DFT results

We ran DFT-r2SCAN on Ba3Gd2O7 [I4/mmm] and found that its dip position in the reflection spectrum is 490 nm and its dip reflectivity R_dip is 3 %.

When the strontium indium gallium nitride Sr2InGaN [P21/m] is calculated with r2SCAN+rVV10, the dip position in the reflection spectrum is 570 nm and the dip reflectivity R_dip is 38 %.